| Crystal | Space group | Functional | Result | lab value |
|---|---|---|---|---|
| fluorite-type strontium chloride | Fm$\bar{3}$m | PBE | E$_{f}$ -2.53 eV atom⁻¹ | formation enthalpy -828.4 kJ/mol (298 K) |
| Br$_{6}$CrKSr | P$\bar{3}$1c | HSE06 | max abs(m) in Cr atomic spheres 2.94 μB | - |
| Pd$_{8}$Pt | I4/mmm | r2SCAN | DOS at the Fermi level (SOC included) 1.61 per eV per atom | - |
| AsCuMoS | R3m | r²SCAN+rVV10 | bulk modulus B 132 GPa | - |